{"compound": "orthorhombic C2Hf3N", "space_group": "Immm", "method": "r2SCAN meta-GGA", "mean Bader charge (Hf) [e]": 2.09, "mean Bader charge (C) [e]": -2.17, "mean Bader charge (N) [e]": -1.92}
{"compound": "tetragonal AgBaSe4Te2", "space_group": "I-42m", "method": "r2SCAN+rVV10", "mean Bader charge (Ag) [e]": 0.32, "mean Bader charge (Ba) [e]": 1.49, "mean Bader charge (Te) [e]": 0.38, "mean Bader charge (Se) [e]": -0.64}
{"compound": "rhombohedral Ag3Te3Y", "space_group": "R-3", "method": "r2SCAN+rVV10", "mean Bader charge (Ag) [e]": 0.15, "mean Bader charge (Y) [e]": 1.84, "mean Bader charge (Te) [e]": -0.76}
{"compound": "La3Ag9Au2", "space_group": "Immm", "method": "r2SCAN meta-GGA", "mean Bader charge (La) [e]": 1.60, "mean Bader charge (Ag) [e]": -0.37, "mean Bader charge (Au) [e]": -0.75}